Simulation summary

formula & symmetry & functional & result \\
\hline
tetragonal PuHfH4 & P4/mmm & r2SCAN & minimum hafnium–hydrogen bond distance d_min 2.05 Å; minimum plutonium–hydrogen bond distance d_min 2.30 Å \\
trigonal Sr2Pd3CuSi2 & P3m1 & r2SCAN & minimum palladium–silicon bond distance d_min 2.48 Å; minimum copper–silicon bond distance d_min 2.49 Å; minimum strontium–copper bond distance d_min 3.05 Å; minimum strontium–palladium bond distance d_min 3.06 Å \\
Mg3Rh2AuIn3 & P-62m & r2SCAN & minimum magnesium–gold bond distance d_min 2.71 Å; minimum magnesium–rhodium bond distance d_min 2.74 Å; minimum rhodium–indium bond distance d_min 2.86 Å \\
Mn3Si4 & I4/mmm & r2SCAN & minimum manganese–silicon bond distance d_min 2.31 Å \\
C6H4KNO3 & P21/c & r²SCAN+rVV10 & minimum carbon–hydrogen bond distance d_min 1.08 Å; minimum oxygen–nitrogen bond distance d_min 1.24 Å; minimum carbon–oxygen bond distance d_min 1.27 Å; minimum carbon–nitrogen bond distance d_min 1.40 Å; minimum potassium–oxygen bond distance d_min 2.67 Å \\
orthorhombic SrCoO2Br & Cmcm & r²SCAN+U & minimum cobalt–oxygen bond distance d_min 1.83 Å; minimum strontium–oxygen bond distance d_min 2.56 Å; minimum strontium–bromine bond distance d_min 3.18 Å \\
hexagonal Gd2CI & P63/mmc & r2SCAN & minimum gadolinium–carbon bond distance d_min 2.54 Å; minimum gadolinium–iodine bond distance d_min 3.31 Å \\
triclinic C19H11Cl2CuN3OS2 & P-1 & r²SCAN+rVV10 & minimum copper–chlorine bond distance d_min 2.23 Å \\
orthorhombic TlNbTeO6 & Ima2 & r2SCAN & minimum niobium–oxygen bond distance d_min 1.82 Å; minimum tellurium–oxygen bond distance d_min 1.90 Å; minimum thallium–oxygen bond distance d_min 2.85 Å \\
C16H22N8NiO10 & P-1 & r²SCAN+rVV10 & minimum oxygen–hydrogen bond distance d_min 0.98 Å; minimum carbon–hydrogen bond distance d_min 1.08 Å; minimum carbon–oxygen bond distance d_min 1.26 Å; minimum N–N interatomic distance 1.28 Å; minimum carbon–nitrogen bond distance d_min 1.32 Å; minimum C–C interatomic distance 1.38 Å \\
triclinic C18H22Cl4N6O4Pt & P-1 & r²SCAN+rVV10 & minimum nitrogen–hydrogen bond distance d_min 1.01 Å; minimum carbon–hydrogen bond distance d_min 1.08 Å; minimum oxygen–nitrogen bond distance d_min 1.23 Å; minimum carbon–nitrogen bond distance d_min 1.30 Å; minimum C–C interatomic distance 1.39 Å; minimum platinum–nitrogen bond distance d_min 2.03 Å \\
trigonal Na2Tl3RhF9 & P-3m1 & r2SCAN & minimum rhodium–fluorine bond distance d_min 1.93 Å; minimum sodium–fluorine bond distance d_min 2.25 Å; minimum thallium–fluorine bond distance d_min 2.57 Å \\
tetragonal Ba2Ca2BiSbO & I4mm & r²SCAN+rVV10 & minimum calcium–oxygen bond distance d_min 2.45 Å; minimum barium–oxygen bond distance d_min 2.87 Å; minimum calcium–antimony bond distance d_min 3.31 Å; minimum calcium–bismuth bond distance d_min 3.36 Å \\
orthorhombic Cs2CuVS4 & Fddd & r²SCAN+rVV10 & minimum vanadium–sulfur bond distance d_min 2.17 Å; minimum copper–sulfur bond distance d_min 2.28 Å; minimum cesium–sulfur bond distance d_min 3.48 Å \\
tetragonal Rh4PtGa5 & P4/mmm & r2SCAN & minimum rhodium–gallium bond distance d_min 2.59 Å; minimum platinum–gallium bond distance d_min 2.72 Å \\
cubic ordered Mg0.5Cd0.5Cr2O4 & F-43m & r²SCAN+U & minimum chromium–oxygen bond distance d_min 1.99 Å; minimum magnesium–oxygen bond distance d_min 2.01 Å; minimum cadmium–oxygen bond distance d_min 2.11 Å \\